| Crystal | Space group | Functional | Result |
|---|---|---|---|
| tetragonal MgPd₂Zn₂ | P4/mbm, #127 | r²SCAN | average Bader charge of Mg 1.56 e; average Bader charge of Pd -0.96 e; average Bader charge of Zn 0.18 e |
| SrLaMnFeO6 | Cm | r2SCAN+U | average Bader charge of Sr 1.62 e; average Bader charge of La 2.17 e; average Bader charge of Mn 1.99 e; average Bader charge of Fe 1.93 e; average Bader charge of O -1.28 e |
| GeF3 | R-3 | r²SCAN | average Bader charge of Ge 2.23 e; average Bader charge of F -0.74 e |
| tetragonal La₂NbO₅ | I4/m, #87 | r²SCAN | average Bader charge of La 2.20 e; average Bader charge of Nb 2.16 e; average Bader charge of O -1.31 e |
| tetragonal SrIr₂Ga₂B | P4/mmm, #123 | r²SCAN | average Bader charge of Sr 1.36 e; average Bader charge of Ir -0.80 e; average Bader charge of Ga 0.13 e; average Bader charge of B -0.01 e |
| double perovskite Sr₂YBiO₆ | - | r²SCAN | average Bader charge of Sr 1.62 e; average Bader charge of Y 2.22 e; average Bader charge of Bi 2.60 e; average Bader charge of O -1.34 e |
| monoclinic La₅O₂NS₄ | C2/m, #12 | r²SCAN | average Bader charge of La 1.96 e; average Bader charge of O -1.36 e; average Bader charge of N -1.71 e; average Bader charge of S -1.34 e |
| MAX-phase V₂GeC | - | r²SCAN | average Bader charge of V 1.28 e; average Bader charge of Ge -0.79 e; average Bader charge of C -1.78 e |
| K4GeO4 | P21/c | r²SCAN | average Bader charge of K 0.83 e; average Bader charge of Ge 2.33 e; average Bader charge of O -1.41 e |
| orthorhombic BeB₂C₂ | Pmmn, #59 | r²SCAN | average Bader charge of Be 1.68 e; average Bader charge of B 1.91 e; average Bader charge of C -2.75 e |
| tetragonal Ni₆GaSn | P4/mmm, #123 | r²SCAN | average Bader charge of Ni -0.17 e; average Bader charge of Ga 0.45 e; average Bader charge of Sn 0.58 e |
| orthorhombic Ni₂RhSe₄ | Imma, #74 | r²SCAN | average Bader charge of Ni 0.46 e; average Bader charge of Rh 0.32 e; average Bader charge of Se -0.31 e |
| mariinskite (beryllium chromite) | - | r2SCAN+U | average Bader charge of Be 1.75 e; average Bader charge of Cr 1.88 e; average Bader charge of O -1.38 e |
| monoclinic Co₂Mn₃S₈ | C2/m, #12 | r²SCAN | average Bader charge of Co 0.84 e; average Bader charge of Mn 1.33 e; average Bader charge of S -0.71 e |
| orthorhombic Ti₅NbAl₆ | Immm, #71 | r²SCAN | average Bader charge of Ti 0.82 e; average Bader charge of Nb -0.31 e; average Bader charge of Al -0.63 e |
| tetragonal BiMnO₄ | I4₁md, #109 | r2SCAN+U | average Bader charge of Bi 2.57 e; average Bader charge of Mn 1.90 e; average Bader charge of O -1.12 e |
| monoclinic Gd(OH)₂Br | P2₁/m, #11 | r2SCAN+rVV10 | average Bader charge of Gd 2.20 e; average Bader charge of O -1.32 e; average Bader charge of H 0.58 e; average Bader charge of Br -0.73 e |
| tetragonal Sr₂Cu₃AuSn₄ | P4̄m2, #115 | r²SCAN | average Bader charge of Sr 1.40 e; average Bader charge of Cu -0.39 e; average Bader charge of Au -1.00 e; average Bader charge of Sn -0.16 e |
| orthorhombic Rh₇Ir₅ | Cmmm, #65 | r²SCAN | average Bader charge of Rh 0.06 e; average Bader charge of Ir -0.08 e |
| trigonal KLiSnBr₆ | P3̄1c, #163 | r2SCAN+rVV10 | average Bader charge of K 0.85 e; average Bader charge of Li 0.91 e; average Bader charge of Sn 1.82 e; average Bader charge of Br -0.60 e |
| rhombohedral Ir₄ZnAl₃ | R3̄m, #166 | r²SCAN | average Bader charge of Ir -1.87 e; average Bader charge of Zn 0.64 e; average Bader charge of Al 2.28 e |
| monoclinic C₅H₂F₄N₂ | P2₁/c, #14 | r2SCAN+rVV10 | average Bader charge of C 0.87 e; average Bader charge of H 0.49 e; average Bader charge of N -1.32 e; average Bader charge of F -0.68 e |
| orthorhombic Co₅Rh | Cmmm, #65 | r²SCAN | average Bader charge of Co 0.11 e; average Bader charge of Rh -0.57 e |
| Heusler ScAu₂In | - | r²SCAN | average Bader charge of Sc 1.65 e; average Bader charge of Au -1.10 e; average Bader charge of In 0.54 e |
| monoclinic Ag₂SeF₆ | C2/m, #12 | r²SCAN | average Bader charge of Ag 0.82 e; average Bader charge of Se 2.33 e; average Bader charge of F -0.66 e |
| triclinic C₁₁H₁₂O₅ | P1̄, #2 | r2SCAN+rVV10 | average Bader charge of C 0.46 e; average Bader charge of H 0.07 e; average Bader charge of O -1.18 e |
| hexagonal VMoSe₄ | P6̄m2, #187 | r2SCAN+rVV10 | average Bader charge of V 1.36 e; average Bader charge of Mo 1.07 e; average Bader charge of Se -0.61 e |
| LaYGaSi | Amm2 | r²SCAN | average Bader charge of La 1.23 e; average Bader charge of Y 1.53 e; average Bader charge of Ga -1.16 e; average Bader charge of Si -1.61 e |
| monoclinic Mg₁₆Al₁₂Sb | Cm, #8 | r²SCAN | average Bader charge of Mg 1.38 e; average Bader charge of Al -1.66 e; average Bader charge of Sb -2.08 e |
| orthorhombic TaRuPdPt | Pmmm, #47 | r²SCAN | average Bader charge of Ta 1.62 e; average Bader charge of Ru -0.30 e; average Bader charge of Pd -0.42 e; average Bader charge of Pt -0.90 e |
| C2H5LiS | P21/c | r2SCAN+rVV10 | average Bader charge of Li 0.87 e; average Bader charge of C -0.37 e; average Bader charge of H 0.01 e; average Bader charge of S -0.21 e |
| monoclinic NaMgMnBr₅ | C2/c, #15 | r2SCAN+U+rVV10 | average Bader charge of Na 0.90 e; average Bader charge of Mg 1.72 e; average Bader charge of Mn 1.31 e; average Bader charge of Br -0.79 e |